Computed values

BeW3N6 (Pm) by r²SCAN -> cell volume 185.6 Å³, number of atoms in the cell 20
Ag2NiV2O7 (C2/c) by r2SCAN+U -> volume of the unit cell 621.6 Å³, number of atoms in the cell 48, volume per atom 12.95 Å³
SnS2 (C2/m) by HSE06+D3 -> volume of the conventional unit cell (Z = 6) 418.7 Å³
CoPd (P4/mmm) by MEAM (force field) -> volume of the conventional unit cell 25.84 Å³, number of atoms in the cell 2
LuMnC (P42/mmc) by GGA-PBE -> volume of the conventional unit cell 90.18 Å³, number of formula units Z 2, volume per atom 15.03 Å³
Ba4SeSTe2 (Pmm2) by GGA-PBEsol -> unit-cell volume 301.6 Å³, number of formula units Z 1
Cd4OS3 (P-43m) by r²SCAN -> volume of the conventional unit cell 182.0 Å³, number of atoms in the cell 8
SbBr3 (C2/m) by PET-MAD-S 1.6+D3(BJ) (machine-learned potential) -> cell volume (16 atoms) 533.9 Å³